DFT results

Compound & Space group & System & Theory & Magnetic moment per atom [μB per atom] \\
\hline
MoCo5 & Cmmm & biaxially strained by +3% in the (100) plane & DFT-PBEsol & 0.76 \\
LiAsO3 & R3c & - & DFT (r2SCAN) & 0.00 \\
Cu2GaMnSe4 & Fmm2 & - & hybrid DFT (HSE06) & 0.50 \\
Zr12Co6Sb & Im-3 & - & DFT (r2SCAN) & 0.08 \\